First-principles data

r2SCAN predicts that β-Ag₃VO₄ has a hole mass in the heaviest direction of 2.79 mₑ, a holes' distance to the next band at their edge of 0.75 eV, a holes' least distance to the next band, among the states near their edge of 0.44 eV and a distance from the holes' edge to the other spin's of 0.00 eV.